{"formula": "Mn2PdAu5", "sg": "Pbam", "xc": "DFT (r2SCAN)", "magnetic moment [Bohr magnetons per atom]": 0.00}
{"formula": "CsGaH3", "sg": "P-1", "xc": "DFT (r2SCAN)", "principal EFG component V_zz at the Cs site [×10²¹ V/m²]": 6.08, "cesium electric field gradient (EFG) asymmetry parameter": 0.23, "Cs quadrupolar coupling constant C_Q (absolute value) [MHz]": 0.505, "maximum cesium nuclear quadrupole resonance (NQR) frequency [MHz]": 0.108, "principal EFG component V_zz at the Ga site [×10²¹ V/m²]": -4.77, "gallium electric field gradient (EFG) asymmetry parameter": 0.54}
{"formula": "CuC10O2N2H8S2", "sg": "P-1", "xc": "hybrid DFT (HSE06)", "calculated band gap [eV]": 2.81}
{"formula": "PdAg4Au", "sg": "C2/m", "xc": "DFT (r2SCAN)", "real dielectric function ε_1(633 nm)": -9.3, "ε″(633 nm)": 9.2}
{"formula": "ordered SnSi1.5Ge0.5C2 (0 1 0)", "sg": "Imm2", "case": "6.9-Å-thick slab", "xc": "DFT (LDA)", "calculated band gap [eV]": 0.00}
{"formula": "Y2CrO6", "sg": "P-1", "xc": "DFT (r2SCAN)", "ΔH_f [eV per atom]": -3.02}
{"formula": "NaNi3O6", "sg": "Cm", "xc": "r2SCAN+U+rVV10", "remark": "the magnetic order is undecided", "maximum local moment m_max [Bohr magnetons]": 0.91, "μ_0M [T]": 0.10, "lowest energy among non-FM spin configurations, referenced to FM [meV per magnetic atom]": 0.0}
{"formula": "Ac2NSeBr", "sg": "C2/m", "xc": "r2SCAN+SOC", "hole-band spin splitting [meV]": 0.00, "spin-splitting coefficient α_VB [eV Å]": 0.00, "spin splitting of the conduction band [meV]": 0.00, "conduction band spin splitting parameter α_c [eV Å]": 0.00}
{"formula": "BaYFe2O5", "sg": "P4/mmm", "xc": "r2SCAN+U", "principal EFG component V_zz at the Fe site [×10²¹ V/m²]": -0.70, "iron electric field gradient (EFG) asymmetry parameter": 0.00}
{"formula": "CaAg6Zn6", "sg": "Immm", "xc": "DFT (r2SCAN)", "principal EFG component V_zz at the Ca site [×10²¹ V/m²]": -0.78, "calcium electric field gradient (EFG) asymmetry parameter": 0.24, "Ca quadrupolar coupling constant C_Q (absolute value) [MHz]": 0.769, "maximum calcium nuclear quadrupole resonance (NQR) frequency [MHz]": 0.164}
{"formula": "BaSrAgBi", "sg": "F-43m", "xc": "DFT (LDA)", "frequency of the lowest Γ-point optical mode (negative values denote imaginary frequencies) [cm-1]": 52.61}
{"formula": "AlCl4", "sg": "C2/m", "xc": "r2SCAN+rVV10", "upper limit of the phonon spectrum [cm-1]": 549, "phonon band centre [cm-1]": 212, "Debye temperature θ_D from the average phonon frequency [K]": 406, "largest phonon band gap [cm-1]": 51, "vibrational energy at 0 K [meV atom⁻¹]": 39.4, "specific heat c_v at 298 K [J/(g K)]": 0.661}
{"formula": "NaBaAs2", "sg": "Pnma", "xc": "r2SCAN+rVV10", "λ at the reflectance dip [nm]": 620, "reflectivity at the dip [%]": 24}
{"formula": "scheelite-type barium molybdate", "sg": "I41/a", "case": "temperature: 300 K", "xc": "DFT (r2SCAN)", "lattice thermal conductivity along the a axis [W/(m·K)]": 2.8, "lattice thermal conductivity along [010] [W/(m·K)]": 2.8, "c-axis lattice thermal conductivity [W/(m·K)]": 2.2}
{"formula": "Pd3Pt4Sn", "sg": "Pmma", "xc": "DFT (r2SCAN)", "palladium 4d occupation number per atom": 9.3, "palladium 4d band centre (filled states only, Fermi level at zero) [eV]": -2.75, "platinum 5d occupation number per atom": 9.0, "platinum 5d band centre (filled states only, Fermi level at zero) [eV]": -3.08, "tin 5s occupation number per atom": 1.3, "tin 5s band centre (filled states only, Fermi level at zero) [eV]": -8.64}
{"formula": "bilayer FeOCl", "xc": "r2SCAN+rVV10", "work of separation [J m⁻²]": 0.224, "interlayer shear force constant per unit area [GPa/nm]": 18.5, "vertical distance between the layers' facing surface atoms [Å]": 2.66}
{"formula": "B33 ZrNi", "xc": "DFT (r2SCAN)", "a-axis resistivity at 300 K [uOhm cm]": 20, "300 K resistivity in the b direction [uOhm cm]": 28, "c-axis resistivity at 300 K [uOhm cm]": 29, "experiment": "ZrNi (amorphous): resistivity 184 μΩ cm (metallic glass)"}
{"formula": "SrHfWO6", "sg": "P-31c", "xc": "DFT (r2SCAN)", "single-axis rms displacement u_rms (Sr, 0 K) [Å]": 0.043, "single-axis rms displacement u_rms (Hf, 0 K) [Å]": 0.032, "single-axis rms displacement u_rms (W, 0 K) [Å]": 0.030, "single-axis rms displacement u_rms (O, 0 K) [Å]": 0.057}
{"formula": "Rh3PtIn4", "sg": "I4/mmm", "xc": "DFT (r2SCAN)", "D(E_F) [per eV per atom]": 0.45}
{"formula": "La2Rh2Ag", "sg": "P2/m", "case": "under biaxial strain of +1.2% in the (001) plane", "xc": "BEEF-vdW", "calculated band gap [eV]": 0.00}
{"formula": "NaMg2AlF8", "sg": "Cmmm", "xc": "DFT (r2SCAN)", "principal EFG component V_zz at the Na site [×10²¹ V/m²]": -1.77, "sodium electric field gradient (EFG) asymmetry parameter": 0.89, "Na quadrupolar coupling constant C_Q (absolute value) [MHz]": 4.44, "maximum sodium nuclear quadrupole resonance (NQR) frequency [MHz]": 2.50, "principal EFG component V_zz at the Mg site [×10²¹ V/m²]": 0.81, "magnesium electric field gradient (EFG) asymmetry parameter": 0.47}
{"formula": "Cs2LiNbSe4", "sg": "Fddd", "xc": "r2SCAN+rVV10", "principal EFG component V_zz at the Se site [×10²¹ V/m²]": 1.10, "selenium electric field gradient (EFG) asymmetry parameter": 0.21}
{"formula": "RuRh", "sg": "P-6m2", "xc": "DFT (r2SCAN)", "ρλ along the worst axis [×10⁻¹⁶ Ω m²]": 5.24}
{"formula": "CuZn5", "sg": "P-62m", "xc": "DFT (r2SCAN)", "nearest-neighbour Cu–Zn distance [Å]": 2.61, "nearest-neighbour Zn–Zn distance [Å]": 2.64}
{"formula": "LaScCu3", "sg": "Cmcm", "xc": "DFT (r2SCAN)", "ρλ along the worst axis [×10⁻¹⁶ Ω m²]": 21.5}
{"formula": "ordered GaTe0.25S0.75", "sg": "P3m1", "case": "bismuth at the tellurium position (Bi_Te), 1 out of 4", "xc": "rVV10", "remark": "doubtful", "ΔE_sub [eV]": 0.86}
{"formula": "Cs3Nb2Br9", "sg": "P63/mmc", "xc": "r2SCAN+rVV10", "ΔE_hull [meV atom⁻¹]": 0.0, "atomization energy per atom [eV per atom]": 3.65, "mass density [g/cc]": 4.67}
{"formula": "Mg2ZnO3", "sg": "P-3m1", "case": "temperature: 600 K", "xc": "DFT (r2SCAN)", "frequency below which phonons contribute 50% of κ_L [cm-1]": 140, "frequency below which phonons contribute 90% of κ_L [cm-1]": 406}
{"formula": "PuBi2", "sg": "Cmcm", "xc": "r2SCAN+rVV10", "plutonium 6d occupation number per atom": 2.3, "plutonium 5f occupation number per atom": 5.5, "plutonium 5f band centre (filled states only, Fermi level at zero) [eV]": -0.95, "bismuth 6s occupation number per atom": 1.6, "bismuth 6s band centre (filled states only, Fermi level at zero) [eV]": -10.92, "bismuth 6p occupation number per atom": 3.1}
{"formula": "SiTeS (0 1 1)", "sg": "I212121", "xc": "r2SCAN+rVV10", "γ_surf [J m⁻²]": 0.58}
{"formula": "Ti2Ru", "sg": "P4/mmm", "xc": "hybrid DFT (HSE06)", "density of states N(E) averaged over approximately E_F ± 0.2 eV [states/eV per atom]": 0.580}
{"formula": "Ta3Nb2W4", "sg": "C2/m", "xc": "DFT (r2SCAN)", "atomic volume [Å^3/atom]": 16.9}